Simulation summary

With GGA-PBEsol, we obtain for intermetallic Co<sub>7</sub>Al (space group Fm-3m) (-0.8% (001) biaxial strain) a net moment of 1.20 μB/atom.
With r²SCAN, we obtain for Fe<sub>4</sub>GeO<sub>8</sub> (space group P6<sub>3</sub>mc) a net moment of 0.00 μB/atom.